Calculations on MgHg (space group Pm-3m) with r2SCAN meta-GGA yield a calculated density of 9.14 g cm⁻³, an energy above the convex hull of competing phases of -29 meV atom⁻¹, an E_coh of 1.31 eV/atom and a N(EF) of 0.31 per eV per atom.

With r2SCAN + spin-orbit coupling, we obtain for BaCoZnGa2 (space group P4/mmm) a local orbital moment on Co for spin quantisation along the c axis of 0.039 Bohr magnetons and an orbital moment per Co atom (M ∥ a) of 0.036 Bohr magnetons.

With r2SCAN meta-GGA, we obtain for Ce3Tl (space group Pm-3m) a N(EF) with SOC of 1.90 per eV per atom.

With r2SCAN+rVV10, we obtain for Cs5CoO2Te (space group P4/mmm) a formation enthalpy of -1.26 eV/atom.

With r2SCAN meta-GGA, we obtain for double perovskite Ba2DyReO6 a principal component of the electric field gradient at the barium site of -0.15 ×10²¹ V/m², an EFG asymmetry (Ba) of 0.00, a Ba NQCC (absolute value) of 0.843 MHz, a max. NQR freq. (Ba) of 0.422 MHz, a principal component of the electric field gradient at the oxygen site of 2.11 ×10²¹ V/m² and an EFG asymmetry (O) of 0.12.

Calculations on La6SnP4 (space group Cmcm) with r2SCAN+rVV10 yield a modulus of elasticity in shear of 32.8 GPa, a Young modulus of 84.0 GPa, a transverse contraction ratio of 0.28, a calculated density of 5.40 g cm⁻³, an inverse volume compressibility of 64.5 GPa and a universal anisotropy of 0.43.

With r2SCAN+U, we obtain for PbVO3 (space group P4mm) an electron effective mass in the ab plane of 4.8 m₀ and an electron mass parallel to the c-axis of 11 m₀.

With PET-OMat-S (machine-learned potential), we obtain for NpAsS (space group P4/nmm) (+0.5% isotropic strain within the (001) plane) an average volume per atom of 20.3 A^3/atom.

With r2SCAN meta-GGA, we obtain for NaI3O8 (space group P-4) (at 300 K) an a-axis lattice thermal conductivity of a single 100 nm grain of 0.85 W/(m K), a grain-interior phonon thermal conductivity parallel to b at 100 nm grain size of 0.85 W/(m K) and a lattice contribution to the thermal conductivity along c within one grain of size 100 nm of 0.69 W/(m K).

Calculations on the point defect Mg_{In} in ZnInAlO4 (space group Cmcm) with r2SCAN with HSE06 band edges (remark: further charges may be stable) yield a N_unpaired (q = 0) of 1 and a N_unpaired (q = -1) of 0.00.

Calculations on Sr3In9Al2 (space group Immm) with r2SCAN meta-GGA yield a Bader volume averaged over Sr sites of 21.0 Å3, a Bader volume averaged over In sites of 30.1 Å3 and a Bader volume averaged over Al sites of 22.5 Å3.

Calculations on V2B3(010)/HfN(100) with r2SCAN+rVV10 yield a work of separation W_sep of 2.78 J m-2, a minimum interfacial distance of 2.20 angstrom and a contact potential across the interface of 1.95 eV.

With r2SCAN meta-GGA, we obtain for CaBe2As2 (space group P-3m1) a Fröhlich α (electrons) of 0.651, a polaron binding energy for electrons of 27 meV, a polaron-renormalized electron effective mass of 0.49 m₀, a Fröhlich polaron coupling constant for holes of 0.426, a polaron binding energy Ep (holes) of 18 meV and a h⁺ polaron eff. mass of 0.34 m₀.

With r2SCAN meta-GGA, we obtain for Li2CuPtO4 (space group P2/m) a VB1–VB2 splitting in the spin channel of the VBM of 0.09 eV.

Calculations on O vacancy in Sr9Cu2Zn4O14 (space group C2/m) (site 4i at 0.08 0 0.59) with r2SCAN with HSE06 band edges yield a charge-state transition level (2+/1+) referenced to the VBM of 1.79 eV, a charge-state transition level (2+/1+) under the CBM of 1.84 eV, a charge-state transition level (1+/0) referenced to the VBM of 2.07 eV, a charge-state transition level (1+/0) under the CBM of 1.56 eV, a charge-state transition level (0/1-) referenced to the VBM of 3.38 eV and a charge-state transition level (0/1-) under the CBM of 0.26 eV.

With r2SCAN+rVV10, we obtain for Rb2CeYSe4 (space group P2/m) a conduction-band effective mass at 4° from the a axis of 1.4 m₀, an electron effective mass along [010] of 1.5 m₀ and an effective mass of electrons at an angle of 4° to the normal of the ab plane of 1.6 m₀.

With r2SCAN meta-GGA, we obtain for InGaAlSb3 (space group Cc) (remark: without LO-TO splitting) a highest optical phonon frequency at Γ of 311 cm^-1.

With r2SCAN meta-GGA, we obtain for Ta2FeNi9 (space group P4/mmm) a formation enthalpy of -0.20 eV/atom.

With HSE06 + spin-orbit coupling, we obtain for holes in K2Zr(BO3)2 (space group R-3m) a maximum power factor divided by relaxation time at 300 K of 9.3 ×10¹⁰ W/(m K² s), a maximum power factor divided by relaxation time at 600 K of 18 ×10¹⁰ W/(m K² s) and a maximum power factor divided by relaxation time at 900 K of 27 ×10¹⁰ W/(m K² s).

Calculations on Zr6FeTe2 (space group P-62m) with r2SCAN meta-GGA yield a principal component of the electric field gradient at the iron site of -3.18 ×10²¹ V/m², an EFG asymmetry (Fe) of 0.26, a principal component of the electric field gradient at the tellurium site of -7.02 ×10²¹ V/m² and an EFG asymmetry (Te) of 0.10.

Calculations on the point defect N_{S} in gallium(II) sulfide (space group P-6m2) (2i site at (2/3, 1/3, 0.15)) with r2SCAN+rVV10 with HSE06 band edges yield a no-phonon line energy for electron trapping by the defect in charge state 0 of 1.82 eV, a relaxation energy for electron capture in charge state 0 of 0.24 eV, an average phonon energy ⟨ħω⟩ for electron trapping at a defect of charge 0 of 33 meV, a lower limit of the Huang-Rhys parameter for electron capture at q = 0 of 7.3, a classical CC-diagram barrier to nonradiative electron trapping by a defect of charge 0 of 2.60 eV and a photoluminescence peak energy for radiative recombination of a conduction-band electron with the defect in charge state 0 of 1.58 eV.

Calculations on CaIn2BaCl6 (space group R3) with PET-OMAD-S (machine-learned potential) yield an elastic tensor component C44 of 8.58 GPa, a ν_VRH of 0.378, a longitudinal sound velocity vl (polycrystalline) of 2.853 km s⁻¹, a transverse sound velocity vt of the polycrystalline aggregate of 1.264 km s⁻¹ and an elastic Debye temperature θD of 132.8 K.

Calculations on monolayer α-In2Se3 (tetrahedral In down) on Au(111) with r2SCAN+rVV10 yield a work of adhesion W_adh for rigid separation of 0.518 J m-2, a sheet-to-surface distance of 2.842 angstrom, a contact work function of 5.192 eV and an E_vac(with sheet) − E_vac(without sheet) of 0.657 eV.

With HSE06 hybrid DFT, we obtain for the Al_{Zn}-Cl_{Se} complex in zinc-blende ZnSe (space group F-43m) (remark: the host may rearrange around Al_Zn–Cl_Se(0)) an E_bind for Al_{Zn}^{•} + Cl_{Se}^{•} + 2 e⁻ -> (Al_{Zn}–Cl_{Se})^{×} (isolated defects minus complex) of 0.19 eV.